{"formula": "Ag2TeO4", "sg": "C2/m", "xc": "r²SCAN", "remark": "may be too low, without LO-TO splitting", "highest lattice vibrational frequency [cm-1]": 736}
{"formula": "VO2(B)", "sg": "C2/m", "xc": "r2SCAN+U", "remark": "has imaginary modes; may be too low, without LO-TO splitting", "highest lattice vibrational frequency [cm-1]": 913}
{"formula": "CaMg2MnS4", "sg": "I4/mmm", "xc": "r²SCAN", "highest lattice vibrational frequency [cm-1]": 386, "frequency of the uppermost LO branch as q → 0 [cm-1]": 386, "average phonon frequency [cm-1]": 200, "first-moment Debye temperature [K]": 384, "maximum phonon gap width Δω_max [cm-1]": 0, "vibrational energy at 0 K [meV per atom]": 37.2}
{"formula": "Cs3InS3", "sg": "C2/m", "xc": "r2SCAN+rVV10", "highest lattice vibrational frequency [cm-1]": 347, "frequency of the uppermost LO branch as q → 0 [cm-1]": 347, "average phonon frequency [cm-1]": 123, "first-moment Debye temperature [K]": 237, "maximum phonon gap width Δω_max [cm-1]": 55, "vibrational energy at 0 K [meV per atom]": 23.0}
{"formula": "TaCl4", "sg": "C2/m", "xc": "r2SCAN+rVV10", "highest lattice vibrational frequency [cm-1]": 408, "frequency of the uppermost LO branch as q → 0 [cm-1]": 408, "average phonon frequency [cm-1]": 195, "first-moment Debye temperature [K]": 373, "maximum phonon gap width Δω_max [cm-1]": 51, "vibrational energy at 0 K [meV per atom]": 36.2}
{"formula": "TlBa2SbO6", "sg": "Fm-3m", "xc": "r²SCAN", "remark": "has imaginary modes; may be too low, without LO-TO splitting", "highest lattice vibrational frequency [cm-1]": 739}
{"formula": "NaYSiO4", "sg": "Pnma", "xc": "r²SCAN", "highest lattice vibrational frequency [cm-1]": 1060, "frequency of the uppermost LO branch as q → 0 [cm-1]": 1060, "average phonon frequency [cm-1]": 410, "first-moment Debye temperature [K]": 787, "maximum phonon gap width Δω_max [cm-1]": 175, "vibrational energy at 0 K [meV per atom]": 76.3}
{"formula": "Ag2NiF4", "sg": "Pbam", "xc": "r2SCAN+U", "highest lattice vibrational frequency [cm-1]": 452, "frequency of the uppermost LO branch as q → 0 [cm-1]": 452, "average phonon frequency [cm-1]": 212, "first-moment Debye temperature [K]": 407, "maximum phonon gap width Δω_max [cm-1]": 0, "vibrational energy at 0 K [meV per atom]": 39.5}
{"formula": "YTiSbO6", "sg": "P312", "xc": "r²SCAN", "highest lattice vibrational frequency [cm-1]": 731, "frequency of the uppermost LO branch as q → 0 [cm-1]": 731, "average phonon frequency [cm-1]": 379, "first-moment Debye temperature [K]": 726, "maximum phonon gap width Δω_max [cm-1]": 9, "vibrational energy at 0 K [meV per atom]": 70.4}
{"formula": "CaMgIn4S8", "sg": "R3m", "xc": "r²SCAN", "highest lattice vibrational frequency [cm-1]": 402, "frequency of the uppermost LO branch as q → 0 [cm-1]": 378, "average phonon frequency [cm-1]": 195, "first-moment Debye temperature [K]": 373, "maximum phonon gap width Δω_max [cm-1]": 12, "vibrational energy at 0 K [meV per atom]": 36.2}